DFT results

* a-Se83Si17: a learned potential density 3.599 g/cm³, number density 30.817 atoms/nm³, mean coordination 2.342
* TaPt [Pmma, no. 51]: DFT (PBEsol) (remark: without LO-TO splitting) highest zone-center phonon 181 cm-1
* Al2GeS [I-42d, no. 122]: HSE06 hybrid DFT lattice constant a 5.564 Å, lattice constant c 11.32 Å, density 3.008 g/cm³, mean distance to the nearest neighbour 2.423 Å, shortest distance from S to its first shell of neighbours 2.423 Å, longest distance from S to its first shell of neighbours 2.423 Å
* InGaZnO4 [P2/m, no. 10], antisite gallium on the zinc sublattice next to oxygen-site nitrogen, ordered arrangement of the alloy atoms: HSE06 hybrid DFT (remark: Ga_Zn–N_O(+4) may not be converged; N_O(+5) may not be converged) binding energy (positive if they attract) (Fermi level at the valence band's top) -2.92 eV
* CuGa2Te4 [I-42m], started as Fmm2: r²SCAN+SOC volume 30 Å³/atom
* Ba3AlP3 [Cmce, no. 64]: r²SCAN+rVV10 mean on site force constant (Ba) 62 N/m, mean on site force constant (Al) 152 N/m, mean on site force constant (P) 92 N/m
* FeCrO3(01-12) surface [R-3, no. 148], top layer 2 O, then Fe: r²SCAN+U outer atoms move out from slab middle (O) -0.05 Å
* CaCdF4 [P4/mmm]: r2SCAN meta-GGA electron effective mass 0.53 m_e
* single-layer TiS3/TaN(100): r²SCAN+rVV10 (remark: the sheet didn't stay whole) spacing 2.48 Å, work function of the contact 3.15 eV, change of vacuum level on adding the sheet 1.70 eV
* BaSrMgSi2O7 [P2_1, no. 4], oxygen monovacancy, site 2a: 0.24 0.69 0.13: r²SCAN with HSE06 band edges (remark: further charges may be stable) unpaired electrons (charge +2) 0.00, unpaired electrons (charge +1) 1, unpaired electrons (charge 0) 0.00
* a-In0.8W0.2O1.8: r²SCAN+rVV10 (remark: a learned potential made the glass; this method failed its lab check; its conductivities tend to be low) Allen-Feldman thermal conductivity at 300 K 0.655 W/(m K), thermal diffusivity at 300 K 0.279 mm²/s
* Tl2PBi [I-42d], +4.5% shear strain between [001] and [110]: WC density of states within about 0.2 eV of the Fermi level 0.155 states/eV per atom
* CsPbInCl6 [P312]: r²SCAN+rVV10 energy above hull 67 meV/atom, cohesive energy 3.24 eV/atom, density 3.44 g/cm³, formation energy with spin-orbit coupling -1.609 eV/atom
* GdRuO3 [Cmcm]: r2SCAN meta-GGA magnetic moment 0.0 μB/atom
* LiCl2F8 [C2/c, no. 15]: HSE06 hybrid DFT calculated gap of one spin 5.86 eV
* Nb6CuAg3 [Amm2, no. 38]: DFT (PBEsol) (remark: doubtful: it relaxed to a cell whose proportions differ from the given one's by over 8%) density of states within about 0.4 eV of the Fermi level 0.627 states/eV per atom, shear modulus (Hill average) 65.32 GPa, Young's modulus (Hill average) 173.3 GPa, highest zone-centre vibration of the computed cell 248.7 cm⁻¹, energy of mixing from Nb3Cu2 and Nb3Ag2 in the I4/mmm structure 14.78 meV/atom, Poisson's ratio (Hill average) 0.327